First-principles data

* Y₂Mn₂O₃S₂ [I-4m2, #119]: r2SCAN meta-GGA shear modulus 38 GPa, Young's modulus 100 GPa
* CdIn₂Zr₂S₈ [Imm2, #44]: r2SCAN meta-GGA shear modulus 22 GPa, Young's modulus 58 GPa